First-principles data

At the r2SCAN with HSE06 band edges level, an Al-for-Ti substitution in TiMg₃SrN₄ (I4₁/a) (remark: further charges may be stable) shows an ε(0/-) − Ev of 0.66 eV and an Ec − ε(0/-) of 2.94 eV.
According to hybrid DFT (HSE06), a Cu vacancy in Ga₂CuAsTe₂ (I4̄m2) has an ε(0/-) − Ev of 0.03 eV and an Ec − ε(0/-) of 0.91 eV.